tetragonal SnGeVO6 (P42nm, No. 102), T = 600 K by r²SCAN+U => median heat-carrier MFP 21 nm, v_median of heat-carrying phonons 4.0 km s⁻¹, κ-weighted median phonon relaxation time 4.2 ps
orthorhombic Sn2ZnNa2S6 (Fdd2, No. 43), T = 300 K by r²SCAN+rVV10 => median heat-carrier MFP 12 nm, v_median of heat-carrying phonons 1.9 km s⁻¹, κ-weighted median phonon relaxation time 6.7 ps
cubic Sn2Eu2O7 (Fd-3m, No. 227), T = 300 K by r2SCAN => median heat-carrier MFP 170 nm, v_median of heat-carrying phonons 3.4 km s⁻¹, κ-weighted median phonon relaxation time 28 ps
cubic Cr4FeCuSe8 (F-43m, No. 216), T = 600 K by r2SCAN => median heat-carrier MFP 69 nm, v_median of heat-carrying phonons 2.4 km s⁻¹, κ-weighted median phonon relaxation time 16 ps
monoclinic VTaO4 (P2/c, No. 13), T = 300 K by r²SCAN+U => median heat-carrier MFP 68 nm, v_median of heat-carrying phonons 3.0 km s⁻¹, κ-weighted median phonon relaxation time 18 ps
orthorhombic MoYN3 (Cmcm, No. 63), T = 300 K by r2SCAN => median heat-carrier MFP 48 nm, v_median of heat-carrying phonons 3.4 km s⁻¹, κ-weighted median phonon relaxation time 12 ps
monoclinic Mg2CuO3 (C2/m, No. 12), T = 300 K by r2SCAN => median heat-carrier MFP 69 nm, v_median of heat-carrying phonons 4.5 km s⁻¹, κ-weighted median phonon relaxation time 13 ps